First-principles data

[r2SCAN+rVV10] KPrSiS4 (10-4) surface (#4), terminated by K (out of K2Pr2Si2) over S, a half-occupied layer of K2Pr2Si2, 2 S, S, S, S, 2 S, KPr2Si2 (out of K2Pr2Si2) and 2 S: outer atoms move out from slab middle (K) = -0.20 Å
[r2SCAN+rVV10] germanium diselenide (GeSe2) (#72), (100) surface plane, terminated by Se over Ge: outer atoms move out from slab middle (Se) = 0.07 Å
[r2SCAN] RbGd2CuS4 (Cmcm), (001) surface, ending in half a plane of RbCuS over S: outer atoms move out from slab middle (Cu) = -0.27 Å, outer atoms move out from slab middle (S) = 0.05 Å, outer atoms move out from slab middle (Rb) = -0.18 Å
[r2SCAN] EuAl2 (Fd-3m), (111) surface, ending in half a plane of Al over Eu: outer atoms move out from slab middle (Al) = -0.21 Å
[r2SCAN] thallium(III) fluoride (TlF3) (#62), (100) surface plane, terminated by F over 2 F, Tl and F: outer atoms move out from slab middle (F) = -0.56 Å
[r2SCAN] ordered ZnTe0.2Se0.8 (100) surface (#119), terminated by Zn5TeSe4 over Zn5TeSe4: outer atoms move out from slab middle (Te) = 0.34 Å, outer atoms move out from slab middle (Se) = 0.10 Å
[r2SCAN] PrRu2P2 (I4/mmm), (001) surface, ending in half a plane of Pr over P: outer atoms move out from slab middle (Pr) = -0.39 Å
[r2SCAN] CaHf2Rh3 (100) surface (#123), terminated by a half-occupied layer of CaHf2 over 3 Rh: outer atoms move out from slab middle (Ca) = -0.06 Å, outer atoms move out from slab middle (Hf) = -0.26 Å